Simulation summary

At the r2SCAN+rVV10 level, monoclinic C5H6BiCl4N (Cc, #9) shows a band gap pressure coefficient of -70.1 meV/GPa, a computed derivative of the band gap with respect to ln V of 0.94 eV, a computed hydrostatic deformation potential of the lowest direct gap (dE/d ln V) of 0.92 eV and a hydrostatic bulk modulus of 13.4 GPa. According to r2SCAN+rVV10, tetragonal Sn(110) deposited on cubic PbSe(110) has a shortest interatomic distance across the interface of 2.72 Å.